Calculated properties

Calculations on Y3Cu2Zn (space group P-3m1) with DFT-r2SCAN yield an electrons per atom (filled shells, Y 4d) of 2.3, a band centre from the Fermi level (filled shells, Y 4d) of -1.93 eV, an electrons per atom (filled shells, Cu 3d) of 9.7, a band centre from the Fermi level (filled shells, Cu 3d) of -3.14 eV, an electrons per atom (filled shells, Zn 3d) of 9.9 and a band centre from the Fermi level (filled shells, Zn 3d) of -7.30 eV.
Calculations on SrSc2Te4 (space group Pnma) with r²SCAN+rVV10 yield an electrons per atom (filled shells, Sc 3d) of 1.7, an electrons per atom (filled shells, Te 5s) of 1.8, a band centre from the valence band top (filled shells, Te 5s) of -10.81 eV, an electrons per atom (filled shells, Te 5p) of 4.9 and a band centre from the valence band top (filled shells, Te 5p) of -2.41 eV.
With DFT-r2SCAN, we obtain for Zn2InGa6 (space group P4/mmm) an electrons per atom (filled shells, Zn 3d) of 9.9, a band centre from the Fermi level (filled shells, Zn 3d) of -7.77 eV, an electrons per atom (filled shells, In 5s) of 1.6, a band centre from the Fermi level (filled shells, In 5s) of -4.52 eV, an electrons per atom (filled shells, In 5p) of 2.0 and a band centre from the Fermi level (filled shells, In 5p) of -3.50 eV.
Calculations on CaMg3In9 (space group C2/m) with DFT-r2SCAN yield an electrons per atom (filled shells, In 5s) of 1.4, a band centre from the Fermi level (filled shells, In 5s) of -5.08 eV, an electrons per atom (filled shells, In 5p) of 2.2 and a band centre from the Fermi level (filled shells, In 5p) of -3.24 eV.
With DFT-r2SCAN, we obtain for La2IrIn (space group Cmcm) an electrons per atom (filled shells, La 5d) of 2.1, a band centre from the Fermi level (filled shells, La 5d) of -2.18 eV, an electrons per atom (filled shells, La 4f) of 0.2, a band centre from the Fermi level (filled shells, La 4f) of -1.99 eV, an electrons per atom (filled shells, Ir 5d) of 8.0 and a band centre from the Fermi level (filled shells, Ir 5d) of -2.66 eV.
Calculations on C20H24N2O6S2 (space group P-1) with r²SCAN+rVV10 yield an electrons per atom (filled shells, C 2p) of 2.9, a band centre from the valence band top (filled shells, C 2p) of -4.16 eV, an electrons per atom (filled shells, H 1s) of 0.7, a band centre from the valence band top (filled shells, H 1s) of -4.91 eV, an electrons per atom (filled shells, O 2p) of 4.7 and a band centre from the valence band top (filled shells, O 2p) of -3.20 eV.
Calculations on NaAmW2O8 (space group I-4) with DFT-r2SCAN yield an electrons per atom (filled shells, Am 6d) of 1.1, a band centre from the valence band top (filled shells, Am 6d) of -4.91 eV, an electrons per atom (filled shells, Am 5f) of 6.2, a band centre from the valence band top (filled shells, Am 5f) of -0.45 eV, an electrons per atom (filled shells, W 5d) of 3.1 and a band centre from the valence band top (filled shells, W 5d) of -5.50 eV.
With r²SCAN+rVV10, we obtain for KCeGeSe4 (space group P21) an electrons per atom (filled shells, K 3p) of 6.0, a band centre from the valence band top (filled shells, K 3p) of -14.30 eV, an electrons per atom (filled shells, Ce 5d) of 1.7, an electrons per atom (filled shells, Ce 4f) of 1.2, a band centre from the valence band top (filled shells, Ce 4f) of -0.25 eV and an electrons per atom (filled shells, Ge 4s) of 1.2.